First-principles data

When F on O's site next to Ga on Zr's site in monoclinic ZrO2 [P21/c] is calculated with HSE06 hybrid DFT, the binding energy (positive if they attract) (F_O(+1) + Ga_Zr(0) → F_O–Ga_Zr(+1)) is 0.27 eV, the binding energy (positive if they attract) (F_O(+1) + Ga_Zr(-1) → F_O–Ga_Zr(0)) is 0.56 eV and the binding energy (positive if they attract) (F_O(0) + Ga_Zr(-1) + e⁻ → F_O–Ga_Zr(-2)) is 0.95 eV.

We ran PBE0 on the Ca–In complex (Ca_Hf–In_Hf) in baddeleyite-type hafnium oxide and found that its binding energy (positive if they attract) (Ca_Hf(-2) + In_Hf(-1) → Ca_Hf–In_Hf(-3)) is -0.33 eV.